Crystal	Space group	Functional	me* (DOS) [m₀]	Effective density of states at the conduction band edge at 300 K [cm⁻³]	Energy distance from the lowest conduction band to the next [eV]	Hole eff. mass [m₀]	mh* (DOS) [m₀]	Nv at 300 K [cm⁻³]
Mg2PdO4	Cmmm	r2SCAN	2.3	9e+19	0.90	2.0	2.0	7.1e+19
cesium tetratellurite (Cs2Te4O9)	I-42d	r2SCAN	1.0	2.5e+19	0.45	4.2	5.7	3.4e+20
F6NiSr	R-3	r2SCAN+U	12	1.1e+21	0.06	7.1	18	2e+21
F13K5Zr2	C2/m	r2SCAN	7.4	5e+20	0.06	26	22	2.6e+21
BiWSbO6	C2	r2SCAN	4.0	2e+20	0.72	2.6	4.0	2e+20
bismuth oxyfluoride (BiOF)	R-3m	r2SCAN	2.0	6.9e+19	1.30	2.1	4.8	2.7e+20
BaTeO3	Pnma	r2SCAN	1.8	6.1e+19	0.00	12	8.7	6.4e+20
C9H13ClO4	P21	r2SCAN+rVV10	5.2	3e+20	0.01	31	23	2.8e+21